First-principles data

## amorphous Si$_{0.27}$C$_{0.57}$H$_{0.16}$ (2.452 g/cc)
r2SCAN+rVV10 results
remark: a learned potential made the glass
S$_{vib}$(300 K): 1.004 k_B per atom
ZPE: 150 meV per atom